DFT results

- LaNiRhGaP (P4/nmm): r²SCAN volume of the unit cell 167.0 Å³, number of atoms in the cell 10
- TbCoH6 (R-3m, rhombohedral): r²SCAN volume of the unit cell (hexagonal axes, 24 atoms) 176.9 Å³, volume per atom 7.370 Å³
- antiperovskite Fe3NiN: PBE volume of the unit cell 53.65 Å³, number of atoms in the cell 5
- SmI3 (Cmcm, orthorhombic): r2SCAN+rVV10 volume of the unit cell 593.6 Å³, number of formula units Z 4
- Mg14InSb (P-6m2, hexagonal): MACE-MPA-0 (machine-learned potential) volume of the unit cell (Z = 1) 366.9 Å³
- Ge2SSe (P2_1/m, monoclinic): rev-vdW-DF2 volume of the unit cell 177.5 Å³, number of formula units Z 2
- Mo2S3Se (Pm, monoclinic): rVV10 volume of the unit cell (6 atoms) 117.2 Å³, volume per atom 19.53 Å³
- cubic PbZrO3 (Pm-3m): PBEsol volume of the unit cell (5 atoms) 70.76 Å³, volume per atom 14.15 Å³
- B1 KH: r2SCANh volume of the unit cell (Z = 4) 181.1 Å³, volume per atom 22.64 Å³
- W2Mo5 (I4/mmm, tetragonal): r2SCAN+SOC volume of the unit cell 220.0 Å³, number of formula units Z 2
- LaIr (Pm-3m, cubic): PBE volume of the unit cell 46.52 Å³, number of atoms in the cell 2
- C16H10F6N2O2Pd (P-1, triclinic): r2SCAN+rVV10 volume of the unit cell (74 atoms) 749.6 Å³
- Ag3TaS4 (P-43m): r²SCAN volume of the unit cell 225.1 Å³, number of formula units Z 1, volume per atom 28.14 Å³
- SrScCoRuAg (P3m1, trigonal): r²SCAN volume of the unit cell 440.2 Å³, number of atoms in the cell 20
- NaBa2SbO (P4/mmm): HSE06 volume of the unit cell 142.8 Å³, number of atoms in the cell 5, volume per atom 28.55 Å³
- NbVOCl5 (Cc, monoclinic): PBE volume of the unit cell 808.6 Å³, number of formula units Z 4